Simulation summary

| crystal | space group | functional | result |
|---|---|---|---|
| Mn2ScInO6 | R3 | r2SCAN+U | 3d orbital population per Mn atom (occupied states) 4.9; manganese 3d band centre (filled states only, valence band top at zero) -3.96 eV; 3d orbital population per Sc atom (occupied states) 1.2; scandium 3d band centre (filled states only, valence band top at zero) -4.17 eV; 5s orbital population per In atom (occupied states) 0.5; indium 5s band centre (filled states only, valence band top at zero) -6.34 eV |
| HfZrBiAs | P-6m2 | r²SCAN | 6p orbital population per Bi atom (occupied states) 3.6; DOS-weighted average of E − EF over occupied Bi 6p states -2.93 eV; 4s orbital population per As atom (occupied states) 1.5; DOS-weighted average of E − EF over occupied As 4s states -12.12 eV; 4p orbital population per As atom (occupied states) 3.7; DOS-weighted average of E − EF over occupied As 4p states -4.25 eV |
| Li6CaI8 | Fm-3m | r2SCAN+rVV10 | 5p orbital population per I atom (occupied states) 5.7; iodine 5p band centre (filled states only, valence band top at zero) -1.35 eV |
| Ag12GaAl3 | P4/mmm | r²SCAN | 4d orbital population per Ag atom (occupied states) 9.8; DOS-weighted average of E − EF over occupied Ag 4d states -5.25 eV; 4s orbital population per Ga atom (occupied states) 1.5; DOS-weighted average of E − EF over occupied Ga 4s states -6.43 eV; 4p orbital population per Ga atom (occupied states) 2.6; DOS-weighted average of E − EF over occupied Ga 4p states -3.35 eV |
| Bi2SiO5 | Pnma | r²SCAN | 2p orbital population per O atom (occupied states) 5.1; oxygen 2p band centre (filled states only, valence band top at zero) -3.17 eV |
| Ca3Cu7Ag2 | R-3m | r²SCAN | 3d orbital population per Cu atom (occupied states) 9.8; DOS-weighted average of E − EF over occupied Cu 3d states -3.00 eV; 4d orbital population per Ag atom (occupied states) 9.9; DOS-weighted average of E − EF over occupied Ag 4d states -5.41 eV |
| Ba2Cu2SbO6 | C2/m | r2SCAN+U | 5p orbital population per Sb atom (occupied states) 1.1; DOS-weighted average of E − EF over occupied Sb 5p states -5.77 eV; 2p orbital population per O atom (occupied states) 5.2; DOS-weighted average of E − EF over occupied O 2p states -3.36 eV |
| Sr2MgZn3Ga4 | P-4m2 | r²SCAN | 3d orbital population per Zn atom (occupied states) 9.9; DOS-weighted average of E − EF over occupied Zn 3d states -7.35 eV; 4s orbital population per Ga atom (occupied states) 1.5; DOS-weighted average of E − EF over occupied Ga 4s states -6.05 eV; 4p orbital population per Ga atom (occupied states) 3.1; DOS-weighted average of E − EF over occupied Ga 4p states -2.14 eV |
| FeRuPtAl | F-43m | r²SCAN | 3d orbital population per Fe atom (occupied states) 6.4; DOS-weighted average of E − EF over occupied Fe 3d states -4.13 eV; 4d orbital population per Ru atom (occupied states) 7.6; DOS-weighted average of E − EF over occupied Ru 4d states -2.92 eV; 5d orbital population per Pt atom (occupied states) 9.0; DOS-weighted average of E − EF over occupied Pt 5d states -4.77 eV |
| COSCl2 | P2_1/c | r2SCAN+rVV10 | 3p orbital population per Cl atom (occupied states) 5.0; chlorine 3p band centre (filled states only, valence band top at zero) -2.77 eV |
| Ca2Au7Ga | P-4m2 | r²SCAN | 5d orbital population per Au atom (occupied states) 9.8; DOS-weighted average of E − EF over occupied Au 5d states -4.54 eV; 4s orbital population per Ga atom (occupied states) 1.5; DOS-weighted average of E − EF over occupied Ga 4s states -6.06 eV; 4p orbital population per Ga atom (occupied states) 2.4; DOS-weighted average of E − EF over occupied Ga 4p states -3.59 eV |
| RhPdZnGa | P4mm | r²SCAN | 4s orbital population per Ga atom (occupied states) 1.1; DOS-weighted average of E − EF over occupied Ga 4s states -7.99 eV; 4p orbital population per Ga atom (occupied states) 2.3; DOS-weighted average of E − EF over occupied Ga 4p states -4.59 eV |
| Hf2In3 | P4/m | r²SCAN | 5d orbital population per Hf atom (occupied states) 3.2; DOS-weighted average of E − EF over occupied Hf 5d states -1.89 eV; 5s orbital population per In atom (occupied states) 1.0; DOS-weighted average of E − EF over occupied In 5s states -6.16 eV; 5p orbital population per In atom (occupied states) 2.2; DOS-weighted average of E − EF over occupied In 5p states -3.42 eV |
| IrZn2 | Cmcm | r²SCAN | 5d orbital population per Ir atom (occupied states) 8.6; DOS-weighted average of E − EF over occupied Ir 5d states -2.41 eV; 3d orbital population per Zn atom (occupied states) 10; DOS-weighted average of E − EF over occupied Zn 3d states -7.25 eV |
| AgBiSe3 | Cmcm | r2SCAN+rVV10 | 4d orbital population per Ag atom (occupied states) 9.8; DOS-weighted average of E − EF over occupied Ag 4d states -3.99 eV; 6s orbital population per Bi atom (occupied states) 2.0; DOS-weighted average of E − EF over occupied Bi 6s states -10.80 eV; 6p orbital population per Bi atom (occupied states) 2.4; 4p orbital population per Se atom (occupied states) 4.4 |
| Yb2RhOsO6 | C2/m | r²SCAN | 5d orbital population per Os atom (occupied states) 5.7; DOS-weighted average of E − EF over occupied Os 5d states -4.22 eV; 2p orbital population per O atom (occupied states) 4.9; DOS-weighted average of E − EF over occupied O 2p states -5.35 eV |
| Sc3N2S | P63/mmc | r²SCAN | 3d orbital population per Sc atom (occupied states) 1.5; DOS-weighted average of E − EF over occupied Sc 3d states -3.74 eV; 2p orbital population per N atom (occupied states) 4.3; DOS-weighted average of E − EF over occupied N 2p states -4.19 eV; 3p orbital population per S atom (occupied states) 4.8; DOS-weighted average of E − EF over occupied S 3p states -4.83 eV |
| MoRh6Ir2 | C2/m | r²SCAN | 4d orbital population per Mo atom (occupied states) 5.1; DOS-weighted average of E − EF over occupied Mo 4d states -3.37 eV; 4d orbital population per Rh atom (occupied states) 8.1; DOS-weighted average of E − EF over occupied Rh 4d states -3.16 eV; 5d orbital population per Ir atom (occupied states) 7.8; DOS-weighted average of E − EF over occupied Ir 5d states -3.58 eV |
| full-Heusler Ru2TaGa | - | r²SCAN | 4d orbital population per Ru atom (occupied states) 7.4; DOS-weighted average of E − EF over occupied Ru 4d states -3.34 eV; 5d orbital population per Ta atom (occupied states) 3.7; DOS-weighted average of E − EF over occupied Ta 5d states -3.95 eV; 4s orbital population per Ga atom (occupied states) 1.1; DOS-weighted average of E − EF over occupied Ga 4s states -8.12 eV |
| Ti9In2Ga | P4/mmm | r²SCAN | 4s orbital population per Ga atom (occupied states) 1.2; DOS-weighted average of E − EF over occupied Ga 4s states -6.94 eV; 4p orbital population per Ga atom (occupied states) 2.9; DOS-weighted average of E − EF over occupied Ga 4p states -2.49 eV |
| SrGa | P-1 | r²SCAN | 4s orbital population per Ga atom (occupied states) 1.4; DOS-weighted average of E − EF over occupied Ga 4s states -5.85 eV; 4p orbital population per Ga atom (occupied states) 2.8; DOS-weighted average of E − EF over occupied Ga 4p states -1.72 eV |
| Sr2AuAl3 | Fmmm | r²SCAN | 5d orbital population per Au atom (occupied states) 9.7; DOS-weighted average of E − EF over occupied Au 5d states -4.76 eV; 3p orbital population per Al atom (occupied states) 2.6; DOS-weighted average of E − EF over occupied Al 3p states -1.91 eV |
| Ba2Sr4As3F2 | I4/mmm | r2SCAN+rVV10 | 2p orbital population per F atom (occupied states) 5.7; DOS-weighted average of E − EF over occupied F 2p states -8.78 eV |
| C18H13N3 | P-1 | r2SCAN+rVV10 | 2p orbital population per C atom (occupied states) 2.7; carbon 2p band centre (filled states only, valence band top at zero) -5.00 eV; 1s orbital population per H atom (occupied states) 0.7; hydrogen 1s band centre (filled states only, valence band top at zero) -5.74 eV; 2p orbital population per N atom (occupied states) 3.5; nitrogen 2p band centre (filled states only, valence band top at zero) -3.70 eV |
| CeNi5Si2 | Immm | r²SCAN | 3p orbital population per Si atom (occupied states) 3.0; DOS-weighted average of E − EF over occupied Si 3p states -4.16 eV |
| ZrCr5P3 | P2_1/m | r²SCAN | 4d orbital population per Zr atom (occupied states) 3.2; DOS-weighted average of E − EF over occupied Zr 4d states -2.92 eV; 3d orbital population per Cr atom (occupied states) 5.2; DOS-weighted average of E − EF over occupied Cr 3d states -2.32 eV; 3p orbital population per P atom (occupied states) 3.7; DOS-weighted average of E − EF over occupied P 3p states -5.03 eV |
| Mn4Pt15Sn | P4/mmm | r²SCAN | 3d orbital population per Mn atom (occupied states) 5.5; DOS-weighted average of E − EF over occupied Mn 3d states -2.84 eV; 5d orbital population per Pt atom (occupied states) 9.0; DOS-weighted average of E − EF over occupied Pt 5d states -3.43 eV; 5s orbital population per Sn atom (occupied states) 1.4; DOS-weighted average of E − EF over occupied Sn 5s states -8.15 eV |
| CaAg2F4 | Cmmm | r²SCAN | 4d orbital population per Ag atom (occupied states) 10; silver 4d band centre (filled states only, valence band top at zero) -1.34 eV; 2p orbital population per F atom (occupied states) 5.8; fluorine 2p band centre (filled states only, valence band top at zero) -3.90 eV |
| BiMgZnO4 | Imma | r²SCAN | 2p orbital population per O atom (occupied states) 5.2; oxygen 2p band centre (filled states only, valence band top at zero) -3.89 eV |
| Na9U3Si4O20F2 | P2/m | r2SCAN+U | 2p orbital population per O atom (occupied states) 4.9; oxygen 2p band centre (filled states only, valence band top at zero) -4.12 eV; 2p orbital population per F atom (occupied states) 5.8; fluorine 2p band centre (filled states only, valence band top at zero) -4.12 eV |
| Ti5Ge2As2 | Cmce | r²SCAN | 3d orbital population per Ti atom (occupied states) 3.0; DOS-weighted average of E − EF over occupied Ti 3d states -2.01 eV; 4s orbital population per Ge atom (occupied states) 1.4; DOS-weighted average of E − EF over occupied Ge 4s states -9.56 eV; 4p orbital population per Ge atom (occupied states) 3.1; DOS-weighted average of E − EF over occupied Ge 4p states -3.54 eV |
| SrAg2SiS4 | I222 | r²SCAN | 4d orbital population per Ag atom (occupied states) 9.8; silver 4d band centre (filled states only, valence band top at zero) -4.31 eV; 3p orbital population per Si atom (occupied states) 2.2; 3p orbital population per S atom (occupied states) 4.9; sulfur 3p band centre (filled states only, valence band top at zero) -4.01 eV |